Task: estimate the optB88-vdW result for Ba2CuTeO6 (C2/m) (remark: in its own antiferromagnetic order).
Answer: net magnetic moment μ 0.0 μB/atom

Q: What does r²SCAN+rVV10 give for Be2CdGe5As2Te2 (P-4m2)?
A: The net magnetic moment μ is 0.0 μB/atom.

Task: estimate the r2SCAN result for Mn7V2Nb3 (R3m).
Answer: net magnetic moment μ 0.0 μB/atom

Task: estimate the SCAN result for Pt6CaO8 (Pm-3).
Answer: net magnetic moment μ 0.0 μB/atom